First-principles data

We ran r2SCAN+rVV10 on Tl2PmP2S7 [C2/m] and found that its ΔHf is -0.90 eV per atom.
When tetragonal CaB4 [P4/mbm] is calculated with r²SCAN, the ΔHf is -0.47 eV per atom.
When cubic NbPd2Sn [Fm-3m] is calculated with r²SCAN, the ΔHf is -0.30 eV per atom.
We ran MACE-MPA-0 (machine-learned potential) on cubic BaTlO3 [Pm-3m] and found that its ΔHf is -1.43 eV per atom.
As measured, MnB (Pnma) has a formation enthalpy of -75.3 kJ/mol (298 K). We ran r²SCAN on MnB [I41/amd] and found that its ΔHf is -0.46 eV per atom.
When rhombohedral NaCeSe2 [R-3m] is calculated with r2SCAN+rVV10, the ΔHf is -1.95 eV per atom.
We ran r²SCAN on tetragonal ScHfIr2 [I4/mmm] and found that its ΔHf is -1.06 eV per atom.
When tetragonal LaRu2Si2N [I4/mmm] is calculated with PET-OMat-S (machine-learned potential), the ΔHf is -0.93 eV per atom.
When ScMg3Au2 [Pmc21] is calculated with r²SCAN, the ΔHf is -0.58 eV per atom.
We ran r²SCAN on LaIrCoO6 [P312] and found that its ΔHf is -1.78 eV per atom.
We ran r²SCAN on TaFe5 [Cmmm] and found that its ΔHf is 0.01 eV per atom.
We ran HSE on cubic PbZn26O27 [F-43m] and found that its ΔHf is -1.49 eV per atom.
We ran r²SCAN on monoclinic LiMn2Al8 [P21/c] and found that its ΔHf is -0.05 eV per atom.
We ran r²SCAN on cubic TiNbMoMn [F-43m] and found that its ΔHf is -0.06 eV per atom.
When HfZrCu [P4/nmm] is calculated with revTPSS (remark: doubtful: it includes the strain energy of another functional's geometry), the ΔHf is -0.14 eV per atom.
When hexagonal V3Cu4 [P6/mmm] is calculated with GGA-PBEsol, the ΔHf is 0.22 eV per atom.